Computed values

Formula	Symmetry	System	Theory	Remark	Near-Fermi-level density of states (DOS, window half-width ≈ 0.4 eV) [states/eV per atom]
Zr₄ScN	P-1	neutral hydrogen in an interstitial position, 36-atom cell	MS1	-	0.855
W8Al3Ga	Immm	-	DFT (PBEsol)	doubtful: the average over energy may be far from the value at the Fermi level itself, and can even change the other way	0.636
BiAs3Se3O4	Amm2	-	PBEsol+D3(BJ)	-	0.068
NiCoCaSi₂	I-4m2	-	PBEsol+SOC	-	0.660